Simulation summary

Mo2VC in P63/mmc by r2SCAN+D3(BJ) → unit cell volume 103.9 Å³, number of formula units Z 2, volume per atom 12.98 Å³
ordered Ta0.75Nb0.25 in Cmcm, #63 by PET-OMAD-S (machine-learned potential) → unit cell volume (16 atoms) 282.3 Å³
AuCu2AsSe3S in Cm, #8 by PET-OMAD-S (machine-learned potential) → cell volume (16 atoms) 342.9 Å³, volume per atom 21.43 Å³
Nb2WVO8 in Cmmm by DFT (r2SCAN) (remark: not the ground state) → unit-cell volume (24 atoms) 271.1 Å³
sulvanite Cu3NbS4 in P-43m, #215 by DFT (PBEsol) → cell volume V (Z = 1) 159.6 Å³
MnFeSe2 in P-4m2, #115 by rVV10 → unit cell volume 75.46 Å³, number of formula units Z 1, volume per atom 18.86 Å³
Fe2Ni in P-3m1, #164 by CHGNet 0.3.0 (machine-learned potential) → unit cell volume (3 atoms) 34.47 Å³, volume per atom 11.49 Å³
Li2SiSe3 in Cmc21 by DFT (r2SCAN) → cell volume V (Z = 4) 555.7 Å³
AuCu5 in P-62m by DFT (PBEsol) → volume of the unit cell (Z = 1) 74.23 Å³
wittichenite BiCu3S3 by hybrid DFT (HSE06) → volume of the unit cell 558.9 Å³, number of atoms in the cell 28
WTeSe4 in P2/m by vdW-DF3-opt2 → volume of the unit cell (6 atoms) 150.3 Å³
Sn4GeO5 in P4/n, #85 by DFT (r2SCAN) → volume of the conventional unit cell 344.6 Å³, number of formula units Z 2
AlB3N4 in Cm, #8 by PET-OMAD-S (machine-learned potential) → unit cell volume 112.2 Å³, number of formula units Z 2
Rb2Cr2UTe6 in C2/m, #12 by r2SCAN+rVV10 → unit cell volume 764.5 Å³, number of atoms in the cell 22
KLiTe in P4/nmm, #129 by DFT (r2SCAN) → volume of the unit cell (Z = 2) 180.4 Å³
Nb5Zn in P-62m, #189 by DFT (r2SCAN) → unit cell volume 106.7 Å³, number of atoms in the cell 6
ordered Al0.5In0.5N in P-4m2, #115 by DFT (PBEsol) → unit cell volume (4 atoms) 51.06 Å³
Sc2GeTe in R-3m, #166 by r2SCAN+rVV10 → unit cell volume (hexagonal axes, Z = 3) 277.4 Å³
Fe5CoPt2 in R-3m by DFT (r2SCAN) → volume of the conventional unit cell (hexagonal axes, 24 atoms) 311.5 Å³, volume per atom 12.98 Å³
tetragonal SiS2 in I-42d, #122 by PET-OMat-S (machine-learned potential) → unit-cell volume 279.2 Å³, number of formula units Z 4
Ru4Ir in R-3m, #166 by PET-MAD-S 1.6 (machine-learned potential) → unit-cell volume (hexagonal axes, Z = 3) 205.9 Å³
Al2PAs in P3m1 by revTPSS → unit cell volume 86.99 Å³, number of formula units Z 1, volume per atom 21.75 Å³
HfSb2 in P4/nmm, #129 by SevenNet-l3i5 (machine-learned potential) → cell volume 147.0 Å³, number of atoms in the cell 6
Na2SrSnO4 in P-6m2, #187 by DFT (PBE) → volume of the conventional unit cell (Z = 1) 132.0 Å³, volume per atom 16.49 Å³
ScNbO4 in P-4m2, #115 by PET-OMat-S (machine-learned potential) → volume of the unit cell 65.86 Å³, number of atoms in the cell 6
YSbTe4 in P-6m2, #187 by PBE+D3(BJ) → cell volume V 190.4 Å³, number of atoms in the cell 6
Cd2SnSSe2 in P-3m1, #164 by PET-MAD-S 1.6 (machine-learned potential) → unit-cell volume 140.1 Å³, number of atoms in the cell 6
Rb2AgRhF6 in Fm-3m, #225 by rev-vdW-DF2 → cell volume (Z = 4) 664.4 Å³
PbTiO3 in R3m by PET-OMat-S (machine-learned potential) → unit cell volume (hexagonal axes, 15 atoms) 194.2 Å³, volume per atom 12.95 Å³
Rb3AsS4 in I-43m, #217 by DFT (r2SCAN) → unit cell volume (Z = 2) 509.7 Å³
L10 PtFe by DFT (PBEsol) → conventional cell volume 27.00 Å³, number of formula units Z 1, volume per atom 13.50 Å³
KCu2VS4 in Ama2, #40 by r2SCAN+rVV10 → volume of the unit cell 685.4 Å³, number of atoms in the cell 32